monoclinic Mo8Zn7LiO32 (C2, no. 5) / r²SCAN (remark: the magnetic order is undecided) / magnetic moment 0.88 μB per formula unit
tetragonal AlBN2 (P-4m2, no. 115) / HSE / magnetic moment 0.00 μB per formula unit
orthorhombic NiTi2Ge2 (Pmn2_1, no. 31) / r²SCAN (remark: the magnetic order is undecided) / magnetic moment 0.06 μB per formula unit
monoclinic Al2MnI6Cl2 (C2/m, no. 12) / r²SCAN+U+rVV10 / magnetic moment 0.00 μB per formula unit
monoclinic Mo2V2O11 (C2/m, no. 12) / r²SCAN+U / magnetic moment 0.00 μB per formula unit
orthorhombic V4ScLu3O16 (C222, no. 21) / r²SCAN / magnetic moment 0.00 μB per formula unit
tetragonal Ni15Fe4Mn (P4/mmm, no. 123) / r²SCAN / magnetic moment 26.60 μB per formula unit
orthorhombic CuAc2Si2 (Cmcm, no. 63) / r²SCAN / magnetic moment 0.76 μB per formula unit
orthorhombic Ga3CuLa2Ba2 (Pmm2, no. 25) / r²SCAN+rVV10 / magnetic moment 0.00 μB per formula unit
tetragonal HfPbO4 (I4_1/a, no. 88) / r²SCAN / magnetic moment 0.00 μB per formula unit
cubic Li2S (lithium sulfide) (Fm-3m, no. 225) / DFT-LDA / magnetic moment 0.00 μB per formula unit
tetragonal Mn3P (I-4, no. 82) / r²SCAN / magnetic moment 0.00 μB per formula unit
triclinic VTi4Th2Ca2RbO16 (P-1, no. 2) / r²SCAN / magnetic moment 0.00 μB per formula unit
tetragonal SnZrHf6O16 (P-42m, no. 111) / r²SCAN / magnetic moment 0.00 μB per formula unit
hexagonal NiHfGe (P6_3mc, no. 186) / r²SCAN / magnetic moment 0.00 μB per formula unit
Ta5VCo10 (Immm) / HSE (remark: another spin order may be lower) / magnetic moment 8.69 μB per formula unit
trigonal VTi2LiS4 (P-3m1, no. 164) / r²SCAN / magnetic moment 0.00 μB per formula unit
Co2PtPdNi4 (Pmm2) / rMS-RPBEl (remark: another spin order may be lower) / magnetic moment 7.61 μB per formula unit
BaYCuTe3 (Cmcm) / GGA-PBEsol / magnetic moment 0.00 μB per formula unit
triclinic Cu3O4 (P-1, no. 2) / r²SCAN+U / magnetic moment 0.00 μB per formula unit
orthorhombic MgDySi (Pnma, no. 62) / r²SCAN (remark: 4f moments left out; the magnetic order is undecided) / magnetic moment 0.34 μB per formula unit
CaNiGe2 (Cmcm) / r²SCAN / magnetic moment 0.00 μB per formula unit
tetragonal Ba6Na23B30 (P4/mmm, no. 123) / r²SCAN / magnetic moment 0.00 μB per formula unit
AuCu3-type In3Y (Pm-3m, no. 221) / r²SCAN+rVV10 / magnetic moment 0.00 μB per formula unit